Computed values

crystal	symmetry	theory	remark	result
Na₂MoF₅	C2/c	HSE06	-	sizes of the largest moments within atomic spheres (Mo) 1.72 μB
Sr2NiCmO6	Fm-3m	HSE06	-	sizes of the largest moments within atomic spheres (Cm) 5.09 μB; sizes of the largest moments within atomic spheres (Ni) 1.30 μB; sizes of the largest moments within atomic spheres (O) 0.17 μB
Ce₂UN₄	Pbam	HSE06	-	sizes of the largest moments within atomic spheres (Ce) 0.90 μB
Li₂MnWO₆	R3	HSE06	-	sizes of the largest moments within atomic spheres (Mn) 2.55 μB
YICl	C2/m	HSE06	-	sizes of the largest moments within atomic spheres (Y) 0.34 μB
CaMoF₅	C2/c	HSE06	-	sizes of the largest moments within atomic spheres (Mo) 1.71 μB
Rb₂KUBr₆	C2/m	HSE06	-	sizes of the largest moments within atomic spheres (U) 2.78 μB
Tl₂NiGeO₆	C2/m	HSE06	-	sizes of the largest moments within atomic spheres (Ni) 1.72 μB
RbNpVCl6	P-31c	HSE06	-	sizes of the largest moments within atomic spheres (Np) 3.70 μB; sizes of the largest moments within atomic spheres (V) 2.50 μB
Ti3SiN4	Pm-3m	HSE06	-	sizes of the largest moments within atomic spheres (Ti) 0.27 μB
Pr3Mn2Sb3O14	R-3m	HSE06	4f moments left out	sizes of the largest moments within atomic spheres (Mn) 4.28 μB
beta-BaV₂(P₂O₇)₂	-	HSE06	-	sizes of the largest moments within atomic spheres (V) 1.54 μB
BaCoNb2O8	P-1	HSE06	-	sizes of the largest moments within atomic spheres (Co) 0.93 μB
Cs2AuF6	I4/mmm	HSE06	-	sizes of the largest moments within atomic spheres (Au) 0.41 μB; sizes of the largest moments within atomic spheres (F) 0.14 μB
Ba₄Mn₃HfO₁₂	R-3m	HSE06	-	sizes of the largest moments within atomic spheres (Mn) 2.60 μB
Ni₆SnSe₂	I4mm	HSE06	-	sizes of the largest moments within atomic spheres (Ni) 0.95 μB